DFT results

crystal, space group, method, result, measured
B2 TiOs, No. 221, r2SCAN meta-GGA, distance to the convex hull 0.0 meV per atom; cohesive energy of the solid 7.21 eV/atom; density of states at the Fermi level 0.16 per eV per atom; γ_band 0.78 mJ/(mol K²); mass density 13.52 g/cm3; ΔHf (incl. SOC) -0.796 eV/atom, -
Y6GeSi2Te3, No. 12, r2SCAN+rVV10, distance to the convex hull 11 meV per atom; cohesive energy of the solid 5.29 eV/atom; density of states at the Fermi level 0.11 per eV per atom; γ_band 3.2 mJ/(mol K²); mass density 5.29 g/cm3; ΔHf (incl. SOC) -1.346 eV/atom, -
ScCo2Si3, C2/m, r2SCAN meta-GGA, distance to the convex hull 54 meV per atom; cohesive energy of the solid 5.17 eV/atom; density of states at the Fermi level 0.28 per eV per atom; γ_band 3.90 mJ/(mol K²); mass density 5.19 g/cm3, -
Ba2Ta6O15(SeO3)2, C2/m, r2SCAN meta-GGA, S_vib(50 K) 62 J/(mol K); S_vib(100 K) 198 J/(mol K); S_vib(200 K) 465 J/(mol K); S_vib(298 K) 682 J/(mol K); S_vib(600 K) 1144 J/(mol K); S_vib(1000 K) 1519 J/(mol K), -
VO, No. 59, "a learned potential, harmonic, at constant volume, without any electrons' part, on a structure that the potential relaxed and DFT didn't", harmonic heat capacity at 298 K by a learned potential 40.0 J/(mol K), VO (Fm-3m): heat capacity 45.5 J/(mol K) (298.15 K)
CrFe11Si4, No. 166, r2SCAN meta-GGA, distance to the convex hull 44 meV per atom; cohesive energy of the solid 4.76 eV/atom; density of states at the Fermi level 0.61 per eV per atom; γ_band 23.0 mJ/(mol K²); mass density 7.28 g/cm3, -
Al2GeS, No. 122, r2SCAN meta-GGA, molar heat capacity at constant volume at 50 K 18.0 J/(mol K); molar heat capacity at constant volume at 100 K 44.0 J/(mol K); molar heat capacity at constant volume at 200 K 75.6 J/(mol K); molar heat capacity at constant volume at 298 K 87.2 J/(mol K); molar heat capacity at constant volume at 600 K 96.4 J/(mol K); molar heat capacity at constant volume at 1000 K 98.4 J/(mol K), -
ScPt2Ga2, No. 11, r2SCAN meta-GGA, distance to the convex hull 80 meV per atom; cohesive energy of the solid 5.16 eV/atom; density of states at the Fermi level 0.32 per eV per atom; γ_band 3.75 mJ/(mol K²); mass density 10.97 g/cm3; ΔHf (incl. SOC) -0.925 eV/atom, -